Crystal	Symmetry	Case	Theory	Remark	Result
weberite-type Ba₂U₂O₇	-	-	r2SCAN+U	-	m_e* along a 1.1 m₀; m_e*[010] 9.0 m₀; m_e*[001] 16 m₀
Pd2 Sr2 Zn1	C2/c, #15	-	r²SCAN	metallic, and in good metals electrons carry most of the heat	Pugh ratio (K/G) 2.31; longitudinal wave velocity 3.67 km s⁻¹; shear-wave speed c_s 1.92 km s⁻¹; v_m 2.15 km s⁻¹; Debye temperature 222 K; κ_min 0.50 W/m-K
Cu2 Hg1 S2 Se2 Sn1	C2, #5	-	Meep, on r2SCAN	-	extinction ratio of the wire grid at 365 nm 14.7 dB; wire-grid polarizer transmittance at 365 nm 75 %
zincite (zinc oxide)	-	oxygen divacancy	HSE	v_O–v_O(+4) may not be converged	total magnetisation (charge state +4) 0 μB
Sc3VO7	C2221	-	r²SCAN	-	hole effective mass along a 1.1 m₀; m_h* along b 2.3 m₀; m*_h,∥c 2.4 m₀
Ca1 F6 Ni1 Tl2	Fm-3m, #225	-	r2SCAN+U	-	V/N 15 Å^3/atom
ordered Zr₀.₅Ti₀.₅O₂	P1, #1	-	r²SCAN	-	powder d_eff 2.81 pm/V; maximum SHG coefficient d for parallel pump and harmonic polarizations 5.72 pm/V; Miller δ 0.029 pm/V
Zr3Cu4Si4	Immm	(121) surface, ending in Cu over Si	r²SCAN	-	WF 4.3 eV
Fe1 Ga3 La1	Pm-3m, #221	-	r²SCAN	-	Ga 4s electron count per atom (filled states) 1.2; band center ε_4s − E_F of occupied Ga states -6.34 eV; Ga 4p electron count per atom (filled states) 2.0; band center ε_4p − E_F of occupied Ga states -2.81 eV
ordered Ga₀.₂Al₀.₈P	Imm2, #44	-	r²SCAN	-	Ga 4s electron count per atom (filled states) 1.0; centroid of the occupied Ga 4s PDOS (E_VBM = 0) -6.82 eV; Ga 4p electron count per atom (filled states) 1.8; Al 3p electron count per atom (filled states) 1.7; P 3p electron count per atom (filled states) 3.9; centroid of the occupied P 3p PDOS (E_VBM = 0) -2.55 eV
C3 La2 N6	R-3c, #167	-	r²SCAN	-	11 component of the elastic stiffness tensor in Voigt notation 66.9 GPa; 12 component of the elastic stiffness tensor in Voigt notation 55.1 GPa; 13 component of the elastic stiffness tensor in Voigt notation 63.5 GPa; 33 component of the elastic stiffness tensor in Voigt notation 179 GPa; 44 component of the elastic stiffness tensor in Voigt notation 15.8 GPa; 14 component of the elastic stiffness tensor in Voigt notation 1.4 GPa
silver dichloride (AgCl₂)	C2/m, #12	-	r2SCAN+rVV10 shifted to the HSE06 gap	-	direct absorption onset at α = 10 μm⁻¹ 1.63 eV; ideal solar cell efficiency for a 0.5 μm thick absorber with direct absorption only 30.7 %